Calculated properties

Within HSE06+SOC, electron transport in PdSe₂O₅ [C2/c] is found to have a S at carrier concentration 1e+18 cm⁻³ and T = 300 K of -653 uV/K, a S at carrier concentration 1e+19 cm⁻³ and T = 300 K of -454 uV/K, a S at carrier concentration 1e+20 cm⁻³ and T = 300 K of -256 uV/K and a S at carrier concentration 1e+21 cm⁻³ and T = 300 K of -72 uV/K.

Within r2SCAN+rVV10 with HSE06 band edges, the rhombohedral GaF₃(01-12)/tetragonal ZnP₂(001) heterojunction is found to have a valence band offset of GaF₃ with respect to ZnP₂ of -5.20 eV and a conduction band offset of GaF₃ with respect to ZnP₂ of 0.436 eV.

Within r2SCAN, NbRh₂Al₃ [P4/mmm] is found to have an elastic constant C11 of 317 GPa, an elastic constant C12 of 124 GPa, an elastic constant C13 of 137 GPa, an elastic constant C33 of 262 GPa, an elastic constant C44 of 128 GPa and an elastic constant C66 of 81.0 GPa.

Within HSE06, the (10-10) SrCa₈Sb₆ surface [R-3] (outermost layer SrCa₈Sb₆, subsurface SrCa₈Sb₆, from the bulk band edges) is found to have a surface EA of 2.5 eV.

Mg2Sn2SbP3 [C2] was studied in G₀W₀@r2SCAN (with r2SCAN's spin-orbit coupling added), where its calculated lowest direct G₀W₀ quasiparticle gap including SOC equals 1.67 eV and its calculated G0W0+SOC direct–fundamental gap difference equals 0.00 eV.

Within r2SCAN, hexagonal NbB₂ is found to have an average on-site IFC (Nb) of 234 N/m and an average on-site IFC (B) of 248 N/m.

Within r2SCAN, HoNiIn [P-62m] is found to have an orbital-resolved DOS at E_F for Ho 5d (eV⁻¹ per Ho atom) of 1.01, an orbital-resolved DOS at E_F for Ni 3d (eV⁻¹ per Ni atom) of 0.55, an orbital-resolved DOS at E_F for In 5s (eV⁻¹ per In atom) of 0.029 and an orbital-resolved DOS at E_F for In 5p (eV⁻¹ per In atom) of 0.79.

Within HSE06, SrMn4Cm3O12 [Pm] is found to have a magnitude of the largest Cm magnetic moment within an atomic sphere of 6.46 μ_B and a highest Mn on-site moment magnitude within atom-centered spheres of 3.34 μ_B.